Simulation summary

Compound; Symmetry; Method; Remark; Result
ScTa; Pmmn; CHGNet 0.3.0 (machine-learned potential); -; "cell volume 82.05 Å³; number of formula units Z 2"
rhombohedral TlGaSeTe; R3m, rhombohedral; PBE+D3(BJ); -; "unit cell volume (hexagonal axes) 360.3 Å³; number of atoms in the cell 12"
orthorhombic CaLaPd; Cmcm, orthorhombic; BEEF-vdW; -; "cell volume 387.5 Å³; number of formula units Z 4"
Cu3AuAg2In4Sn2; Fmm2; DFT (LDA); -; unit cell volume (48 atoms) 941.8 Å³
tetragonal Ca2Au2Zn; P4/mbm, tetragonal; DFT-PBEsol; -; "unit-cell volume 225.9 Å³; number of formula units Z 2; volume per atom 22.59 Å³"
hexagonal Ba2PtIrSb2; P-6m2, hexagonal; WC; -; "volume of the conventional unit cell 172.1 Å³; number of atoms in the cell 6"
In2Ga2P2SbAs; Pmm2; SevenNet-0 (machine-learned potential); -; "cell volume V 211.0 Å³; number of formula units Z 1; volume per atom 26.37 Å³"
orthorhombic SnHf2SiO8; Imm2, orthorhombic; SevenNet-l3i5 (machine-learned potential); -; "unit cell volume 275.6 Å³; number of atoms in the cell 24"
SrPbCu2O2Te2; P3m1; optPBE-vdW; -; "unit cell volume 185.9 Å³; number of atoms in the cell 8"
tetragonal Ni4Cu20Be22PbSn; P4mm, tetragonal; DFT (r2SCAN); -; "unit-cell volume 499.7 Å³; number of atoms in the cell 48; volume per atom 10.41 Å³"
triclinic AgInSnTe2Se2; P1, triclinic; hybrid DFT (HSE06); -; "volume of the conventional unit cell (Z = 1) 225.8 Å³; volume per atom 32.25 Å³"
rhombohedral HgMnTe2; R3m, rhombohedral; PET-OMat-S (machine-learned potential); not the ground state; unit cell volume (hexagonal axes, 12 atoms) 410.4 Å³
L21 ZrCu2Al; -; DFT (LDA); -; volume of the unit cell (Z = 4) 227.8 Å³
rhombohedral Al2AuZn3; R-3m, rhombohedral; DFT-PBEsol; -; unit cell volume (hexagonal axes, Z = 3) 286.7 Å³
La4Mn3O10; I4/mmm; PBE+U; -; unit cell volume (Z = 2) 450.5 Å³
tetragonal Ta4CrSi3; I4/mcm, tetragonal; DFT (r2SCAN); -; "volume of the conventional unit cell 482.9 Å³; number of atoms in the cell 32"
wurtzite zinc(II) oxide; P63mc, hexagonal; DFT-PBE; -; conventional cell volume (4 atoms) 49.65 Å³
tetragonal WRu2Zn; P4/mmm, tetragonal; r²SCAN+D3(BJ)-ATM; -; "conventional cell volume 56.13 Å³; number of atoms in the cell 4"
Mn4MoN5; P63/mmc; DFT (r2SCAN); -; "unit-cell volume 189.8 Å³; number of atoms in the cell 20"
orthorhombic YAlSi; Cmcm, orthorhombic; MACE-MPA-0 (machine-learned potential); -; cell volume (12 atoms) 234.8 Å³
Au3CuSn4; P2/m; DFT (r2SCAN); -; "conventional cell volume 175.5 Å³; number of formula units Z 1"
GeTa2O7; F222; DFT-PBE; -; "volume of the conventional unit cell 610.4 Å³; number of atoms in the cell 40"
MgAl2O4; Imma; r²SCAN+D3(BJ)-ATM; -; "unit cell volume 258.0 Å³; number of formula units Z 4"
tetragonal LaSn2Pb; P4/mmm, tetragonal; DFT (LDA); -; "unit cell volume 106.5 Å³; number of atoms in the cell 4; volume per atom 26.61 Å³"
Li2MgHfSe4; P2/m; PET-OMAD-S+D3(BJ) (machine-learned potential); -; "unit cell volume 150.4 Å³; number of atoms in the cell 8; volume per atom 18.80 Å³"
trigonal Zn2SSe; P3m1, trigonal; Stillinger-Weber (force field); -; "unit cell volume 170.6 Å³; number of formula units Z 2"
orthorhombic Fe3Co2Mn; Cmmm, orthorhombic; MACE-MPA-0 (machine-learned potential); -; "unit cell volume 138.1 Å³; number of atoms in the cell 12"
maslovite (BiPtTe); -; DFT (r2SCAN); -; unit cell volume (Z = 4) 303.8 Å³
Cs3Ti4F16; C2/m; DFT (r2SCAN); -; "unit cell volume 859.7 Å³; number of atoms in the cell 46; volume per atom 18.69 Å³"
Ni3Sn; Pmmn; DFT (r2SCAN); -; "cell volume V 100.3 Å³; number of formula units Z 2"
hexagonal NaSrN; P-62m, hexagonal; DFT (r2SCAN); -; "cell volume V 151.5 Å³; number of atoms in the cell 9"
cubic Sc6Sn2N; Fm-3m, cubic; r²SCAN+D3(BJ)-ATM; -; volume of the conventional unit cell (36 atoms) 713.1 Å³